Computed values

DFT-r2SCAN gives La3Ni8Ga (space group #160) a mean Bader atomic volume of lanthanum of 19.1 Å3, a mean Bader atomic volume of nickel of 13.9 Å3 and a mean Bader atomic volume of gallium of 16.1 Å3.
SCAN predicts that IrF4 (space group Fdd2) (at 7.5 GPa) has a largest single-site spin moment (m_max) of 0.696 μ_B.
HSE06+BSE predicts that RbIF6 (space group R-3) (on the lattice of CsIF6) has a lowest direct exciton binding energy of 2.492 eV, a lowest dipole-allowed exciton energy of 2.648 eV and a BSE refractive index at 589 nm of 1.741.
DFT-PBEsol gives Ca3SnS4 (space group P4/mmm) a minimum optical phonon frequency ω_min at the Γ point (imaginary modes negative) of 59.27 1/cm.